Simulation summary

Calculations on the (100) surface of Cd5SSe4 (I-4) (19.1 Å film) with vdW-DF2 (remark: doubtful: it includes the strain energy of another functional's geometry) yield a surface energy of 0.65 J m⁻².

With r²SCAN, we obtain for a (101̄1)-oriented surface of B₆Se (R3̄m) a surface energy of 1.55 J m⁻².

Calculations on a (101)-oriented surface of Hf₅Hg₃ (I4/mcm) with r²SCAN yield a surface energy of 1.58 J m⁻².

With r²SCAN, we obtain for a (001)-oriented surface of scheelite-type ScVO₄ (outermost layer 2 O, subsurface ScV) a surface energy of 0.70 J m⁻².

With HSE06, we obtain for the (11-20) surface of MnPdS2 (R-3m) (6.2 Å film) (remark: doubtful: it includes the strain energy of another functional's geometry) a surface energy of 0.32 J m⁻².

Calculations on a (100)-oriented surface of Cu₁₅TaNb₄S₂₀ (P4̄2m) with r²SCAN yield a surface energy of 0.57 J m⁻².

With r²SCAN, we obtain for the (110) surface of chalcopyrite CdGeP2 (I-42d) a surface energy of 0.72 J m⁻².

With rVV10, we obtain for a (0001)-oriented surface of TaWSe₄ (P3̄m1) a surface energy of 0.23 J m⁻².

With r²SCAN, we obtain for the (105) surface of BaFe2As2 (I4/mmm) a surface energy of 0.75 J m⁻².

Calculations on the (110) surface of Al2WO6 (P42/mnm) (ending in O (out of 3 O) over 2 O (out of 3 O) and Al4W2O6) with r²SCAN yield a surface energy of 1.02 J m⁻².

Calculations on a (110)-oriented surface of Ga(NO₂)(NO₃)₄ (C2) with r²SCAN+rVV10 (remark: may be polar) yield a surface energy of 0.24 J m⁻².

Calculations on a (132)-oriented surface of ScPt₂Si (Cmcm) with r²SCAN yield a surface energy of 1.76 J m⁻².